* triclinic C$_{12}$H$_{16}$OSe$_2$ [P$\bar{1}$, #2]: r2SCAN+rVV10 mean Bader basin volume (C) 9.6 Å³, mean Bader basin volume (H) 6.3 Å³, mean Bader basin volume (O) 12.2 Å³, mean Bader basin volume (Se) 30.4 Å³
* Nb2Ru5GeB2 [P4/mbm]: DFT (r2SCAN) interband ε2 (0.5 eV) 36, interband ε2 (0.75 eV) 7.4, interband ε2 (1 eV) 8.1, interband ε2 (1.25 eV) 17, interband ε2 (1.5 eV) 24, interband ε2 (2 eV) 28
* monoclinic Tl$_2$VSe$_2$F [P2$_1$/m, #11]: DFT (r2SCAN) magnetisation 0.17 T
* orthorhombic KCuNpS$_3$ [Cmcm, #63]: DFT (r2SCAN) electrons per atom (filled shells, K 3p) 6.0, band centre from the valence band top (filled shells, K 3p) -13.61 eV, electrons per atom (filled shells, Cu 3d) 9.7, band centre from the valence band top (filled shells, Cu 3d) -1.97 eV, electrons per atom (filled shells, Np 6d) 2.4, electrons per atom (filled shells, Np 5f) 4.0
* cubic PdIn$_2$ [Fm$\bar{3}$m, #225]: DFT (r2SCAN) shear modulus 27.7 GPa, Young's modulus 75.3 GPa, Poisson ratio 0.36, density 8.54 g/cm³, hydrostatic bulk modulus 90.1 GPa, universal anisotropy index 0.03
* monoclinic ordered SnSe$_{0.5}$S$_{0.5}$ [P2$_1$/c, #14]: r2SCAN+rVV10 net magnetic moment 0.0 μB/atom
* orthorhombic CaLaTi$_2$O$_6$ [Pmn2$_1$, #31]: DFT (r2SCAN) site moments (Ti) 0.32 μB
* monoclinic GaF$_2$ [C2/c, #15], n-type carriers: HSE06 + SOC Seebeck coefficient at 600 K (doping 1e+18 per cm³) -509 μV/K, Seebeck coefficient at 600 K (doping 1e+19 per cm³) -313 μV/K, Seebeck coefficient at 600 K (doping 1e+20 per cm³) -135 μV/K
* hexagonal Mg$_5$Ga$_2$Al [P6$_3$/mmc, #194]: DFT (r2SCAN) field gradient Vzz (Ga) 0.66 ×10²¹ V/m², field gradient's asymmetry (Ga) 0.00, quadrupole coupling size (Ga) 2.73 MHz, highest NQR line (Ga) 1.37 MHz, field gradient Vzz (Al) -0.83 ×10²¹ V/m², field gradient's asymmetry (Al) 0.00
* trigonal TlCr(SO$_4$)$_2$ [P$\bar{3}$, #147]: r2SCAN+U formation energy -1.7 eV/atom
* Na2UO4 [P4/mmm]: r2SCAN+rVV10 bulk modulus 47 GPa
* NiPtGa4 [P4/mmm]: DFT (r2SCAN) interband ε2 (0.5 eV) 78, interband ε2 (0.75 eV) 54, interband ε2 (1 eV) 27, interband ε2 (1.25 eV) 11, interband ε2 (1.5 eV) 7.4, interband ε2 (2 eV) 6.6